DFT results

compound  space group  functional  colour CIELAB (L*)  colour CIELAB (a*)  colour CIELAB (b*)  colour CIELAB (C*)
HfTiRh₂  Fm3̄m  r2SCAN  64  6  -5  8
NiRh₂Al₃  P4/mmm  r2SCAN  73  1  4  4
Y₃CoC₄  P1̄  r2SCAN  74  1  4  4
ScZnSi  Pnma  r2SCAN  75  1  2  2
YScInGa  F-43m  r2SCAN  81  0.00  1  1
Rh7Ir2  P-31m  r2SCAN  92  -1  3  3
LaNiAl₃  I4mm  r2SCAN  77  3  -1  3
CaZrRh  P4/nmm  r2SCAN  70  5  0.00  5
Sr3PdSn3Ge2  P-62m  r2SCAN  77  2  0.00  2
MgZnAl  Pnma  r2SCAN  89  -3  -4  5
Ca₂ScPt₄Al₃  P4̄m2  r2SCAN  78  1  6  6
Zr2BS  R-3m  r2SCAN  71  -1  -2  2
Mg₄IrAg₃  P4/mmm  r2SCAN  86  2  0.00  2
YbAu₃  Pmmn  r2SCAN  86  -3  13  14
La2Cu4AgAl3  P-4m2  r2SCAN  80  4  4  6
Sr5InAl5  P-6m2  r2SCAN  77  -1  2  3
SrCo₂In₉  P6/mmm  r2SCAN  82  1  -3  3
Ti₂WGe₂  P4/mbm  r2SCAN  75  0.00  1  1
Ta₆WAl  Pm3̄  r2SCAN  81  2  3  4
BaCu₂Zn  R3̄m  r2SCAN  82  2  6  7
NdIr₂Ge₂  P4/nmm  r2SCAN  76  -2  8  8
YPtAl₄Ge₂  R3̄m  r2SCAN  77  -1  1  1
CoNi₅  P6̄m2  r2SCAN  87  -2  2  3
LaSb₂O₆  P3̄1m  r2SCAN  42  1  -8  8